Calculated properties

With DFT (r2SCAN), we obtain for MgZn2BeO4 in I-42m, tetragonal a total (electronic + ionic) dielectric constant of 8. Calculations on Y3Bi5O12 in I-43m, cubic with DFT (r2SCAN) yield a total (electronic + ionic) dielectric constant of 18. With r2SCAN+U and HSE06, we obtain for Sr4LaMn5O13 in Pm, monoclinic a total (electronic + ionic) dielectric constant of 19. With DFT (r2SCAN), we obtain for La2O2Te in P-3m1, trigonal a total (electronic + ionic) dielectric constant of 17. Calculations on CdSiP2 in Pna21 with HSEsol yield a total (electronic + ionic) dielectric constant of 11. With r2SCAN+D3(BJ)-ATM, we obtain for AlGaSe5 in I-4, tetragonal a total (electronic + ionic) dielectric constant of 22. With r2SCAN and HSE06, we obtain for CuS3O9 in Cc, monoclinic a total (electronic + ionic) dielectric constant of 5. With DFT (r2SCAN), we obtain for monoclinic HfO2 in P21/c a total (electronic + ionic) dielectric constant of 18. In the lab, it shows a static permittivity of 18 (monoclinic, 298 K, approximate). Calculations on La5GaTe8 in I-4, tetragonal with r2SCAN and r2SCAN+rVV10 yield a total (electronic + ionic) dielectric constant of 32. With DFT (r2SCAN), we obtain for Ca2H2BrI in P4mm, tetragonal (in the Sr2H2BrI lattice) a total (electronic + ionic) dielectric constant of 15. With HSE06+D3, we obtain for LiF a total (electronic + ionic) dielectric constant of 8. When it is measured, the static permittivity is 9.27 (NaCl structure). With r2SCANh, we obtain for La3BiO7 in Cmcm, orthorhombic a total (electronic + ionic) dielectric constant of 21. With DFT (r2SCAN), we obtain for Y2Ti2O5S2 in I4/mmm a total (electronic + ionic) dielectric constant of 35. With r2SCANh, we obtain for ZnTiMoO6 in R3, rhombohedral a total (electronic + ionic) dielectric constant of 23. Calculations on MgSbSe2I in C2/m, monoclinic (uniaxially strained by +1.6% along [100], zero transverse strain) with DFT (PBEsol) yield a total (electronic + ionic) dielectric constant of 28. Calculations on K2Li2SnTe4 in Fmm2, orthorhombic (+3.6% equibiaxial strain in (001)) with DFT (r2SCAN) yield a total (electronic + ionic) dielectric constant of 11.